Simulation summary

Formula & Space group & Theory & Maximum ρλ over the transport axes [×10⁻¹⁶ Ω m²] \\
\hline
Ca3Mg2Al7 & R-3m & r2SCAN & 21.6 \\